Task: estimate the r2SCAN meta-GGA result for AgCuOS in #11.
Answer: plasma frequency 3.40 eV, rms Fermi velocity 3.61 ×10⁵ m/s, resistivity times mean free path 18.2 ×10⁻¹⁶ Ω m², lowest plasma frequency 2.15 eV, highest plasma frequency 4.42 eV and resistivity times mean free path along best axis 12.9 ×10⁻¹⁶ Ω m²

Q: What does r2SCAN+rVV10 give for C15H17IO3 in #2?
A: The electrons per atom (filled shells, I 5p) is 4.2 and the band centre from the valence band top (filled shells, I 5p) is -3.39 eV.

Task: estimate the r2SCAN+SOC result for electrons in BaSn2S3 in P21/m.
Answer: Seebeck coefficient at 900 K (doping 1e+18 per cm³) -624 μV/K, Seebeck coefficient at 900 K (doping 1e+19 per cm³) -426 μV/K, Seebeck coefficient at 900 K (doping 1e+20 per cm³) -230 μV/K and Seebeck coefficient at 900 K (doping 1e+21 per cm³) -72 μV/K

Q: What does r2SCAN meta-GGA give for Hf substituting for Sc (Hf_Sc) in cesium scandium chloride (Cs2ScCl5) in #123 (1/4 substitution)?
A: The lattice constant a is 7.511 Å, the lattice constant c is 5.032 Å, the mean distance from the doped site to its 6 nearest neighbours is 2.471 Å and the change in volume per atom is 0.034 %.

Q: What does r2SCAN meta-GGA give for Nd5As4O12Cl3 in #13?
A: The nearest neighbours (As–O) is 1.74 Å, the nearest neighbours (Nd–O) is 2.29 Å and the nearest neighbours (Nd–Cl) is 3.05 Å.

Q: What does r2SCAN+D3 give for rock salt sodium chloride?
A: The TO phonon at Γ is 185 cm⁻¹.
In experiments on it, the zone-centre TO phonon is 164 cm⁻¹ (300 K, reststrahlen frequency).

Q: What does r2SCAN+rVV10 give for a (110) slab of ordered Sr0.8Ca0.2Te in #139 (terminated by Sr4CaTe5 over Sr4CaTe5)?
A: The tensile surface stress averaged over directions is 0.6 N/m.

Q: What does r2SCAN+rVV10 give for C13H13N5O in P-1?
A: The hole mass (at 26° from a) is 5.4 m_e, the hole mass (at 22° from b) is 7.8 m_e and the hole mass (at 21° from [1−11]) is 18 m_e.

Task: estimate the DFT (PBEsol) result for the Hf-Cr-Ir compound Hf2CrIr in #123.
Answer: net moment 0.20 μB per atom

Q: What does r2SCAN+rVV10 give for CrB-type TaB(010) on top of cubic RbF(100)?
A: The shortest distance across is 2.07 Å.

Task: estimate the r2SCAN+rVV10 result for calcium antimonide (Ca4Sb3) in #55.
Answer: energy above hull 0.0 meV/atom, cohesive energy 3.67 eV/atom, density 4.10 g/cm³ and formation energy with spin-orbit coupling -1.210 eV/atom

Task: estimate the r2SCAN meta-GGA result for a (310) slab of Ag-Al compound AgAl2 in #140.
Answer: work function 4.18 eV

Q: What does r2SCAN meta-GGA give for the Ba-Pt-Zn-Sn compound Ba2Pt4ZnSn3 in #115?
A: The reflectance (450 nm) is 43 %, the reflectance (550 nm) is 58 %, the reflectance (633 nm) is 60 % and the reflectance (650 nm) is 61 %.

Q: What does DFT (PBEsol) give for the Ni-Cu-Pb compound Ni2CuPb in #59?
A: The volume is 13.6 Å³ per atom.

Task: estimate the r2SCAN meta-GGA result for lithium zirconium sulfide (LiZr2S3) in #194 (remark: the magnetic order is undecided).
Answer: net moment 0.13 μB per atom

Q: What does PET-OMat corrected by r2SCAN, by classical dynamics give for manganese palladium oxide (MnPd3O8) in #166?
A: The mean linear thermal expansion from 300 K to 1200 K in dynamics under a potential corrected by DFT is 7.9 10⁻⁶/K.